First-principles data

Ag2InLa8 (C2/m) / DFT (r2SCAN) / mean Bader basin volume (La): 31.4 Å³ / mean Bader basin volume (Ag): 33.0 Å³ / mean Bader basin volume (In): 43.1 Å³
Ag2ErIn (Fm-3m) / DFT (r2SCAN) / nearest neighbours (Ag–In): 2.99 Å / nearest neighbours (Er–Ag): 2.99 Å